Q: What does r²SCAN+rVV10 give for SnZn$_{2}$Te$_{4}$ in P$\bar{4}$2m?
A: The root-mean-square displacement of Zn along one axis at 0 K is 0.051 Å, the root-mean-square displacement of Sn along one axis at 0 K is 0.040 Å and the root-mean-square displacement of Te along one axis at 0 K is 0.042 Å.

Q: What does DFT (r2SCAN) give for LaCaSrSbO$_{6}$ in Pc?
A: The root-mean-square displacement of Sr along one axis at 0 K is 0.041 Å, the root-mean-square displacement of Ca along one axis at 0 K is 0.043 Å, the root-mean-square displacement of La along one axis at 0 K is 0.034 Å, the root-mean-square displacement of Sb along one axis at 0 K is 0.029 Å and the root-mean-square displacement of O along one axis at 0 K is 0.059 Å.

Task: estimate the DFT (r2SCAN) result for CrGa4 in Im-3m.
Answer: root-mean-square displacement of Cr along one axis at 0 K 0.034 Å and root-mean-square displacement of Ga along one axis at 0 K 0.043 Å

Task: estimate the DFT (r2SCAN) result for perovskite praseodymium scandium oxide.
Answer: root-mean-square displacement of Pr along one axis at 0 K 0.033 Å, root-mean-square displacement of Sc along one axis at 0 K 0.039 Å and root-mean-square displacement of O along one axis at 0 K 0.057 Å

Q: What does DFT (r2SCAN) give for Sr2PdIrO6 in C2/m?
A: The root-mean-square displacement of Sr along one axis at 0 K is 0.041 Å, the root-mean-square displacement of Pd along one axis at 0 K is 0.033 Å, the root-mean-square displacement of Ir along one axis at 0 K is 0.027 Å and the root-mean-square displacement of O along one axis at 0 K is 0.058 Å.

Task: estimate the DFT (r2SCAN) result for Ba2EuNbO6 in C2/c.
Answer: root-mean-square displacement of Ba along one axis at 0 K 0.039 Å, root-mean-square displacement of Eu along one axis at 0 K 0.030 Å, root-mean-square displacement of Nb along one axis at 0 K 0.031 Å and root-mean-square displacement of O along one axis at 0 K 0.066 Å

Task: estimate the DFT (r2SCAN) result for CrLiS$_{2}$ in P$\bar{3}$m1.
Answer: root-mean-square displacement of Li along one axis at 0 K 0.100 Å, root-mean-square displacement of Cr along one axis at 0 K 0.041 Å and root-mean-square displacement of S along one axis at 0 K 0.048 Å

Q: What does r²SCAN+rVV10 give for ZnMnGa4Se8 in C2?
A: The root-mean-square displacement of Zn along one axis at 0 K is 0.049 Å, the root-mean-square displacement of Mn along one axis at 0 K is 0.050 Å, the root-mean-square displacement of Ga along one axis at 0 K is 0.044 Å and the root-mean-square displacement of Se along one axis at 0 K is 0.044 Å.

Q: What does DFT (r2SCAN) give for sodium orthothiostannate in P$\bar{4}$2$_{1}$c?
A: The root-mean-square displacement of Na along one axis at 0 K is 0.074 Å, the root-mean-square displacement of Sn along one axis at 0 K is 0.041 Å and the root-mean-square displacement of S along one axis at 0 K is 0.059 Å.

Q: What does DFT (r2SCAN) give for cadmium pyroborate in P$\bar{1}$?
A: The root-mean-square displacement of Cd along one axis at 0 K is 0.039 Å, the root-mean-square displacement of B along one axis at 0 K is 0.054 Å and the root-mean-square displacement of O along one axis at 0 K is 0.061 Å.

Task: estimate the DFT (r2SCAN) result for CaCuGeO4·H2O in P21/c.
Answer: root-mean-square displacement of Ca along one axis at 0 K 0.047 Å, root-mean-square displacement of Cu along one axis at 0 K 0.041 Å, root-mean-square displacement of Ge along one axis at 0 K 0.036 Å, root-mean-square displacement of O along one axis at 0 K 0.060 Å and root-mean-square displacement of H along one axis at 0 K 0.127 Å

Task: estimate the DFT (r2SCAN) result for C15 Mo$_{2}$Zr in Fd$\bar{3}$m.
Answer: root-mean-square displacement of Zr along one axis at 0 K 0.035 Å and root-mean-square displacement of Mo along one axis at 0 K 0.033 Å

Task: estimate the DFT (r2SCAN) result for BaAs$_{2}$O$_{6}$ in P$\bar{3}$1m.
Answer: root-mean-square displacement of Ba along one axis at 0 K 0.038 Å, root-mean-square displacement of As along one axis at 0 K 0.033 Å and root-mean-square displacement of O along one axis at 0 K 0.053 Å

Task: estimate the DFT (r2SCAN) result for BaMgSi in Pnma.
Answer: root-mean-square displacement of Ba along one axis at 0 K 0.042 Å, root-mean-square displacement of Mg along one axis at 0 K 0.063 Å and root-mean-square displacement of Si along one axis at 0 K 0.057 Å

Q: What does r²SCAN+rVV10 give for LaOI in P4/nmm?
A: The root-mean-square displacement of La along one axis at 0 K is 0.034 Å, the root-mean-square displacement of O along one axis at 0 K is 0.057 Å and the root-mean-square displacement of I along one axis at 0 K is 0.043 Å.

Task: estimate the r²SCAN+U result for NASICON-type MnTi$_{4}$P$_{6}$O$_{24}$.
Answer: root-mean-square displacement of Mn along one axis at 0 K 0.050 Å, root-mean-square displacement of Ti along one axis at 0 K 0.039 Å, root-mean-square displacement of P along one axis at 0 K 0.039 Å and root-mean-square displacement of O along one axis at 0 K 0.061 Å

Q: What does r²SCAN+rVV10 give for Al$_{2}$SbAs in I$\bar{4}$2d?
A: The root-mean-square displacement of Al along one axis at 0 K is 0.053 Å, the root-mean-square displacement of Sb along one axis at 0 K is 0.038 Å and the root-mean-square displacement of As along one axis at 0 K is 0.042 Å.

Q: What does DFT (r2SCAN) give for LaAl(BO3)2 in R-3?
A: The root-mean-square displacement of La along one axis at 0 K is 0.037 Å, the root-mean-square displacement of Al along one axis at 0 K is 0.044 Å, the root-mean-square displacement of B along one axis at 0 K is 0.051 Å and the root-mean-square displacement of O along one axis at 0 K is 0.057 Å.

Q: What does r²SCAN+U give for FeNiMg30O32 in P4/mmm?
A: The root-mean-square displacement of Mg along one axis at 0 K is 0.047 Å, the root-mean-square displacement of Ni along one axis at 0 K is 0.037 Å, the root-mean-square displacement of Fe along one axis at 0 K is 0.038 Å and the root-mean-square displacement of O along one axis at 0 K is 0.051 Å.

Q: What does r²SCAN+U give for MnBa$_{2}$O$_{3}$F in P4/nmm?
A: The root-mean-square displacement of Ba along one axis at 0 K is 0.036 Å, the root-mean-square displacement of Mn along one axis at 0 K is 0.038 Å, the root-mean-square displacement of O along one axis at 0 K is 0.061 Å and the root-mean-square displacement of F along one axis at 0 K is 0.074 Å.

Q: What does r²SCAN+U give for MgMn2WO6 in P21/c?
A: The root-mean-square displacement of Mg along one axis at 0 K is 0.049 Å, the root-mean-square displacement of Mn along one axis at 0 K is 0.048 Å, the root-mean-square displacement of W along one axis at 0 K is 0.028 Å and the root-mean-square displacement of O along one axis at 0 K is 0.057 Å.

Q: What does DFT (r2SCAN) give for Cr$_{4}$CuAgSe$_{8}$ in F$\bar{4}$3m?
A: The root-mean-square displacement of Ag along one axis at 0 K is 0.043 Å, the root-mean-square displacement of Cu along one axis at 0 K is 0.048 Å, the root-mean-square displacement of Cr along one axis at 0 K is 0.045 Å and the root-mean-square displacement of Se along one axis at 0 K is 0.041 Å.

Task: estimate the DFT (r2SCAN) result for GdNaO$_{2}$ in I4$_{1}$/amd.
Answer: root-mean-square displacement of Na along one axis at 0 K 0.069 Å, root-mean-square displacement of Gd along one axis at 0 K 0.031 Å and root-mean-square displacement of O along one axis at 0 K 0.057 Å